DFT results

PtAlGe (F-43m)
functional: r2SCAN
unit-cell volume: 208.1 Å³
number of atoms in the cell: 12
volume per atom: 17.34 Å³

In$_{6}$As (R$\bar{3}$m)
functional: PET-OMAD-S (machine-learned potential)
unit-cell volume (hexagonal axes): 1375 Å³
number of formula units Z: 6
volume per atom: 32.74 Å³

MoNb$_{2}$Ta (Immm)
functional: PBEsol
unit-cell volume (Z = 2): 135.2 Å³

Ir$_{2}$Tb$_{3}$Ge$_{3}$ (Cmcm)
functional: r2SCAN
unit-cell volume (32 atoms): 646.1 Å³

Ta2WVC4 (Pmm2)
functional: SevenNet-l3i5 (machine-learned potential)
unit-cell volume: 85.85 Å³
number of formula units Z: 1

plumbous oxide (PbO) (Fm$\bar{3}$m)
functional: PET-OMAD-S (machine-learned potential)
unit-cell volume: 139.3 Å³
number of atoms in the cell: 8

MgCa$_{2}$O$_{3}$ (Immm)
functional: PBEsol
unit-cell volume: 146.7 Å³
number of formula units Z: 2

SnGaNi$_{2}$ (Pmn2$_{1}$)
functional: r2SCAN+rVV10
unit-cell volume: 113.0 Å³
number of atoms in the cell: 8
volume per atom: 14.12 Å³